DFT results

compound & symmetry & experiment & functional & heat capacity at constant pressure at room temperature (r2SCAN) [J/(mol K)] \\
\hline
ScGaS$_{3}$ & P6$_{1}$, #169 & - & r2SCAN, quasi-harmonic to first order, at constant pressure, with the electrons' part, if any & 111.5 \\
BaRh$_{6}$B$_{4}$ & P6/mmm, #191 & - & r2SCAN, quasi-harmonic to first order, at constant pressure, with the electrons' part, if any & 239 \\
Cr3Si-type trimolybdenum silicide (Mo3Si) & - & heat capacity 22.23 cal/(mol K) (298 K) & r2SCAN, quasi-harmonic to first order, at constant pressure, with the electrons' part, if any & 91.6 \\
HfTiN$_{2}$ & R$\bar{3}$m, #166 & - & r2SCAN+rVV10, quasi-harmonic to first order, at constant pressure, with the electrons' part, if any & 78.8 \\
Ti$_{3}$O$_{3}$N$_{2}$ & Cmcm, #63 & - & r2SCAN, quasi-harmonic to first order, at constant pressure, with the electrons' part, if any & 145.6 \\
Ir2OsO6 & P42/mnm & - & r2SCAN, quasi-harmonic to first order, at constant pressure, with the electrons' part, if any & 157.5 \\
Sc$_{2}$HfN$_{3}$ & I4/mmm, #139 & - & r2SCAN, quasi-harmonic to first order, at constant pressure, with the electrons' part, if any & 116.4 \\
Ba$_{4}$Zr$_{3}$O$_{10}$ & I4/mmm, #139 & - & r2SCAN, quasi-harmonic to first order, at constant pressure, with the electrons' part, if any & 364 \\